DFT results

HSE06 predicts that N substituting for O in ordered PbZr$_{0.8}$Ti$_{0.2}$O$_3$ (Cm, monoclinic) (2a (0.4, 0, 0.42)) has a charge-state transition level (3+/2+) referenced to the VBM of 1.21 eV and a charge-state transition level (3+/2+) under the CBM of 2.78 eV. r²SCAN predicts that magnesium gold fluoride (MgAuF$_6$) (R$\bar{3}$, rhombohedral) has an effective mass of electrons of 10.00 m₀.